Computed values

Ba₃InSb₄Y (space group No. 194) by r²SCAN => cell volume (18 atoms) 675.7 Å³
AuPd₃ (space group No. 166) by PET-OMat-S (machine-learned potential) => cell volume (hexagonal axes) 191.1 Å³, number of atoms in the cell 12, volume per atom 15.92 Å³
CGe₅Si₃Ta₃ (space group No. 156) by PET-OMat-S (machine-learned potential) => cell volume (12 atoms) 243.6 Å³
CoCuO₂ (space group No. 131) by r2SCAN+U => cell volume 90.56 Å³, number of atoms in the cell 8
BaSe₄Ta₂ (space group No. 25) by r2SCAN+rVV10 => cell volume 345.9 Å³, number of formula units Z 2, volume per atom 24.71 Å³
AgBa₂Ga (space group No. 11) by r²SCAN => cell volume 285.1 Å³, number of atoms in the cell 8
Au₃Ba₂Ga₃SrZn₆ (space group No. 42) by r2SCAN+D4 => cell volume (60 atoms) 1287 Å³, volume per atom 21.45 Å³
Re₄Si₇ (space group No. 8) by rVV10 => cell volume (Z = 4) 624.4 Å³, volume per atom 14.19 Å³
Ge₄SeSn₂Te₅ (space group No. 156) by MACE-MPA-0 (machine-learned potential) => cell volume (Z = 1) 351.9 Å³
O₆TiV₂ (space group No. 31) by r2SCAN+U => cell volume 182.0 Å³, number of atoms in the cell 18
LaMgInTe3 (space group Cmcm) by r2SCAN+rVV10 => cell volume 835.2 Å³, number of atoms in the cell 24
AgAuIn₂Zr₈ (space group No. 12) by PBEsol => cell volume 500.4 Å³, number of atoms in the cell 24
tetragonal barium titanium oxide (space group No. 99) by PBEsol => cell volume (5 atoms) 63.78 Å³
C₂₀H₂₄BrNO₃ (space group No. 1) by r2SCAN+rVV10 => cell volume (Z = 1) 449.8 Å³, volume per atom 9.180 Å³
kesterite Cu2ZnGeS4 (space group I-4) by AM05 => cell volume 292.9 Å³, number of formula units Z 2, volume per atom 18.31 Å³
titanium monoarsenide (space group No. 129) by WC => cell volume 66.39 Å³, number of formula units Z 2
O₆Sc₂SiZn (space group No. 146) by HSE06 => cell volume (hexagonal axes) 326.0 Å³, number of formula units Z 3
GeH3Cl (space group Cmc21) by r2SCAN+D3(BJ) => cell volume 317.4 Å³, number of atoms in the cell 20
rock-salt YP (space group Fm-3m) by r2SCAN+rVV10 => cell volume 181.9 Å³, number of formula units Z 4, volume per atom 22.74 Å³
PtMn3 (space group Pm-3m) by PBEsol (remark: not the ground state) => cell volume 46.34 Å³, number of atoms in the cell 4
antifluorite disodium sulfide (space group No. 225) by PET-MAD-S 1.6+D3(BJ) (machine-learned potential) => cell volume 267.9 Å³, number of atoms in the cell 12, volume per atom 22.32 Å³
F₅KMo (space group No. 123) by PBE => cell volume (Z = 1) 131.2 Å³
Co₆TaTi (space group No. 123) by PET-OMat-S (machine-learned potential) => cell volume 93.78 Å³, number of atoms in the cell 8
Cu₅GaZn₇ (space group No. 44) by r²SCAN => cell volume 355.7 Å³, number of formula units Z 2, volume per atom 13.68 Å³
Al₄As₂NP (space group No. 160) by r²SCAN => cell volume (hexagonal axes, 24 atoms) 454.7 Å³, volume per atom 18.95 Å³
AlLuPd (space group No. 189) by r²SCAN => cell volume 170.0 Å³, number of formula units Z 3
H₄K₂Pd (space group No. 123) by r2SCANh => cell volume (Z = 1) 127.2 Å³
FeO₄Pb (space group No. 13) by r2SCAN+U => cell volume (Z = 2) 138.6 Å³
HfPd6Sn (space group P4/mmm) by BEEF-vdW => cell volume 133.4 Å³, number of formula units Z 1, volume per atom 16.67 Å³
HfPdTi (space group No. 129) by r²SCAN => cell volume 105.7 Å³, number of formula units Z 2
NbO₈TiV₂ (space group No. 35) by PBEsol => cell volume 249.4 Å³, number of formula units Z 2
CoMoTa₂ (space group No. 123) by PBEsol => cell volume (4 atoms) 60.45 Å³